Simulation summary

* CoRh4Al5 (P4/m): MACE-MPA-0 (machine-learned potential) cell volume V (Z = 1) 131.8 Å³